DFT results

When orthorhombic TiV11B8C4 (Cmmm) is calculated with r2SCAN, the formation energy is -0.78 eV atom⁻¹. When Sr2CuI6 (C2/m) is calculated with r2SCAN (remark: doubtful: it includes the strain energy of another functional's geometry), the formation energy is -1.45 eV atom⁻¹.